With r2SCAN meta-GGA, we obtain for Li2RuSnO6 in #34 a volume of the unit cell of 215.0 Å³, a number of atoms in the cell of 20 and a volume per atom of 10.75 Å³.

With r2SCAN meta-GGA, we obtain for LaAg4In3(SeO4)8 in #12 a volume of the unit cell (96 atoms) of 1447 Å³.

With r2SCAN+rVV10, we obtain for Ti4Co3Ni in #38 a volume of the unit cell of 208.7 Å³ and a number of atoms in the cell of 16.

With r2SCAN+D3(BJ)-ATM, we obtain for HfGeO4 in P4/nbm a volume of the unit cell of 121.7 Å³ and a number of atoms in the cell of 12.

Calculations on thiogallate-type cadmium thioaluminate with r2SCAN+rVV10 yield a volume of the unit cell of 311.8 Å³ and a number of formula units Z of 2.

Calculations on LiAg3Mg4Zn4Al4O16 in #1 with r2SCAN meta-GGA yield a volume of the unit cell of 382.7 Å³ and a number of atoms in the cell of 32.

Calculations on Pr4BiPdTe3 in #160 with r2SCAN+rVV10 yield a volume of the unit cell (hexagonal axes) of 835.1 Å³ and a number of atoms in the cell of 27.

Calculations on SrScCuTe3 in #63 with PET-OMAD-S (machine-learned potential) yield a volume of the unit cell of 641.4 Å³ and a number of atoms in the cell of 24.